Calculated properties

Crystal	Space group	System	Theory	Result
cubic Al2 Co3 O12 Si3	Ia-3d, #230	-	MS2	elastic constant C<sub>33</sub> 313 GPa; elastic constant C<sub>44</sub> 91.5 GPa; elastic constant C<sub>66</sub> 91.5 GPa
orthorhombic Ta<sub>3</sub>Ir<sub>5</sub> intermetallic	Amm2, #38	under an applied pressure of 3 GPa	OFR2	mean atomic volume 15.1 Å³/atom